formula & space group & case & measured & functional & bulk modulus B$_{0}$ [GPa] \\
\hline
rhombohedral BeMnO$_{3}$ & R$\bar{3}$c & - & - & r²SCAN+U & 239 \\
monoclinic Ba$_{2}$Ca(BO$_{3}$)$_{2}$ & C2/m & - & - & r2SCAN & 86 \\
orthorhombic TaW$_{3}$ & Cmmm & - & - & PBEsol & 294 \\
orthorhombic MgIn$_{3}$ & Pmmn & - & - & PBE & 36 \\
trigonal ordered Mg$_{0.5}$Zn$_{0.5}$Se & P3m1 & - & - & PBEsol & 55 \\
tetragonal HfZr$_{2}$N$_{3}$ & I4/mmm & - & - & MACE-MPA-0 (machine-learned potential) & 258 \\
cubic GaAs & - & at 8 GPa & GaAs (F-43m) at ambient pressure: bulk modulus 76.9 GPa & PET-OMAD-S (machine-learned potential) & 101 \\
Ca2AsBr & R-3m & - & - & PET-OMAD-S (machine-learned potential) & 31 \\
B2 CuSc & - & - & - & PBEsol & 98 \\
SrCaBi & I4/mmm & - & - & r2SCAN & 32 \\
tetragonal CoRuAl$_{2}$ & P4/mmm & - & - & PBEsol & 206 \\
hexagonal KBaBi & P6$_{3}$/mmc & - & - & r²SCAN+rVV10 & 23 \\